| compound | symmetry | method | result |
|---|---|---|---|
| Y$_{6}$Ag$_{5}$In | Cmmm | r2SCAN meta-GGA | electrons per atom (filled shells, Y 4d) 2.1; band centre from the Fermi level (filled shells, Y 4d) -1.95 eV; electrons per atom (filled shells, Ag 4d) 9.7; band centre from the Fermi level (filled shells, Ag 4d) -5.21 eV; electrons per atom (filled shells, In 5s) 1.2; band centre from the Fermi level (filled shells, In 5s) -5.89 eV |
| Ba$_{2}$RhCuZn$_{6}$ | Fm$\bar{3}$m | r2SCAN meta-GGA | electrons per atom (filled shells, Zn 3d) 10; band centre from the Fermi level (filled shells, Zn 3d) -7.37 eV |
| Ti$_{5}$Rh$_{2}$In$_{4}$ | Pbam | r2SCAN meta-GGA | electrons per atom (filled shells, Ti 3d) 2.9; band centre from the Fermi level (filled shells, Ti 3d) -1.91 eV; electrons per atom (filled shells, Rh 4d) 8.3; band centre from the Fermi level (filled shells, Rh 4d) -3.47 eV; electrons per atom (filled shells, In 5s) 1.1; band centre from the Fermi level (filled shells, In 5s) -6.49 eV |
| LaRh3Pt2 | P6/mmm | r2SCAN meta-GGA | electrons per atom (filled shells, La 5d) 2.1; band centre from the Fermi level (filled shells, La 5d) -2.76 eV; electrons per atom (filled shells, La 4f) 0.2; band centre from the Fermi level (filled shells, La 4f) -1.94 eV; electrons per atom (filled shells, Rh 4d) 8.2; band centre from the Fermi level (filled shells, Rh 4d) -2.36 eV |